Simulation summary

- inverse perovskite Ca3SnO: r2SCAN cell volume V (5 atoms) 112.4 Å³
- orthorhombic zirconium nickel germanide ZrNiGe (Pnma): r2SCAN cell volume V 186.5 Å³, number of atoms in the cell 12, volume per atom 15.54 Å³
- orthorhombic copper carbodiimide (CuCN2) (Cmcm): PBEsol cell volume V 158.4 Å³, number of formula units Z 4
- tetragonal intermetallic LaRhNiGa2 (P4/nmm): MACE-MPA-0 (machine-learned potential) cell volume V 183.5 Å³, number of formula units Z 2